r2SCAN+rVV10 run on glassy Si36.3B2.5Ca2.5O18.8N40 (remark: a learned potential made the glass) finished: ⟨Z*⟩ of B = 1.91 e, ⟨Z*⟩ of Ca = 2.43 e, ⟨Z*⟩ of N = -2.28 e, ⟨Z*⟩ of O = -1.94 e, ⟨Z*⟩ of Si = 3.22 e
r2SCAN+rVV10 run on glassy Hf15.4Al9.7Ta8.4O66.4 (remark: a learned potential made the glass) finished: ⟨Z*⟩ of Al = 3.07 e, ⟨Z*⟩ of Hf = 4.92 e, ⟨Z*⟩ of O = -2.31 e, ⟨Z*⟩ of Ta = 5.65 e